Calculated properties

With PBE0, we obtain for CsCl-type YMg a unit-cell volume of 55.52 Å³ and a number of atoms in the cell of 2. With MACE-MPA-0 (machine-learned potential), we obtain for C11b Ti2Pd a volume of the conventional unit cell (Z = 2) of 95.98 Å³. With DFT-r2SCAN, we obtain for U4Os7Ge6 (Im-3m, no. 229) a unit cell volume of 581.7 Å³, a number of formula units Z of 2 and a volume per atom of 17.11 Å³. With DFT-PBEsol, we obtain for LiTaO3 (C2/m, no. 12) a cell volume V (20 atoms) of 238.8 Å³. Calculations on Sn2Ge2Se2TeS (Pm, no. 6) with optB88-vdW yield a cell volume V of 228.6 Å³ and a number of atoms in the cell of 8. With PBE+D3(BJ), we obtain for Mg6SSe2Te3 (Cm) a cell volume (Z = 2) of 700.5 Å³. Calculations on KNa2Cu3As2 (R-3m, no. 166) with DFT-r2SCAN yield a cell volume (hexagonal axes) of 494.6 Å³ and a number of atoms in the cell of 24. With DFT-r2SCAN, we obtain for RbAlSi2O6 (Cc, no. 9) a unit cell volume of 583.6 Å³, a number of atoms in the cell of 40 and a volume per atom of 14.59 Å³. Calculations on AlBP2 (P-4m2, no. 115) with r2SCAN+D3(BJ) yield a volume of the conventional unit cell (Z = 1) of 62.55 Å³ and a volume per atom of 15.64 Å³. Calculations on GeSe2 (Pna21, no. 33) with r2SCAN+rVV10 yield a volume of the unit cell (Z = 4) of 320.4 Å³ and a volume per atom of 26.70 Å³. Calculations on Sr2Nb8O11 (I4/mmm) with DFT-PBEsol yield a volume of the unit cell of 546.8 Å³ and a number of atoms in the cell of 42. With DFT-r2SCAN, we obtain for Ir2PdGa3 (P4/mmm) a unit cell volume (Z = 1) of 84.73 Å³.